{"formula": "LiSnVO4", "sg": "Imma, #74", "xc": "PBEsol+U+V (each end's U and V by linear response)", "average voltage for full Li extraction (PBEsol+U+V) [V]": 4.28}